Compound & Space group & Method & Result \\
\hline
GeTe$_{2}$ & No. 140 & GGA-PBEsol & unit cell volume (12 atoms) 320.5 Å³; volume per atom 26.71 Å³ \\
TaBSe & No. 166 & rVV10 & unit cell volume (hexagonal axes) 277.3 Å³; number of atoms in the cell 18; volume per atom 15.40 Å³ \\